First-principles data

Compound  Space group  System  Theory  Remark  Result
Cd2SnSiP4  I-4  Mn on Sn's site  r²SCAN with HSE06 band edges  further charges may be stable  (0/1-) acceptor level above the valence band 0.71 eV; (0/1-) acceptor level below the conduction band 1.25 eV; (1-/2-) double acceptor level above the valence band 1.12 eV; (1-/2-) double acceptor level below the conduction band 0.83 eV
tetragonal barium yttrium tantalate  -  -  a fit to the RPA's screening (on r²SCAN's bands)  -  screening parameter μ 1.40 Å⁻¹